Computed values

Compound, Symmetry, Functional, Net magnetic moment [μB per atom]
KCuPO₄·H₂O, P2₁/c, DFT-r2SCAN, 0.0